Simulation summary

We ran PBEsol on BaGe5 [P6/mmm] and found that its unit cell volume (Z = 1) is 132.1 Å³. When RbBaP [P6$_3$/mmc] is calculated with HSE06, the cell volume V is 196.7 Å³ and the number of atoms in the cell is 6. When TiIr$_2$O$_5$ [Cc] is calculated with HSEsol, the unit cell volume is 337.9 Å³ and the number of atoms in the cell is 32. We ran PBEsol on NbNi$_2$ [P6/mmm] and found that its volume of the conventional unit cell (Z = 1) is 37.98 Å³. When In5GaTeSe5 [Cm] is calculated with r2SCAN+D3(BJ), the volume of the conventional unit cell is 718.1 Å³ and the number of formula units Z is 2. When TiTaNb2W4 [C2/m] is calculated with BEEF-vdW, the unit cell volume is 269.3 Å³ and the number of formula units Z is 2. We ran SevenNet-l3i5 (machine-learned potential) on Bi$_2$O$_2$Te [C2/m] and found that its cell volume (Z = 2) is 208.4 Å³. When Sn$_2$TiPtS$_4$Te$_4$ [Cm] is calculated with r2SCAN, the unit cell volume is 642.7 Å³ and the number of formula units Z is 2. When Cu$_2$TeI$_6$ [R$\bar{3}$] is calculated with HSE06+D3, the volume of the unit cell (hexagonal axes, 27 atoms) is 1006 Å³. When Ta$_2$Si [P6$_2$22] is calculated with r2SCAN, the unit cell volume is 288.0 Å³ and the number of formula units Z is 6. We ran PBE on In$_3$AlAsSb$_3$ [Pmm2] and found that its cell volume V is 264.7 Å³, its number of formula units Z is 1 and its volume per atom is 33.09 Å³. When SnGe [F$\bar{4}$3m] is calculated with HISS, the volume of the conventional unit cell is 225.0 Å³, the number of formula units Z is 4 and the volume per atom is 28.13 Å³. When HfZrBr2Cl6 [P1] is calculated with PET-OMAD-S+D3(BJ) (machine-learned potential), the conventional cell volume is 266.2 Å³ and the number of atoms in the cell is 10. We ran r2SCAN on Sr$_2$Ir$_3$PdSi$_4$ [P$\bar{4}$m2] and found that its unit cell volume is 178.0 Å³ and its number of formula units Z is 1. We ran r2SCAN on BaCdS$_2$O$_8$ [P$\bar{1}$] and found that its cell volume V (12 atoms) is 162.3 Å³ and its volume per atom is 13.52 Å³. We ran r2SCAN on NpFeC$_2$ [Amm2] and found that its cell volume is 100.7 Å³ and its number of formula units Z is 2.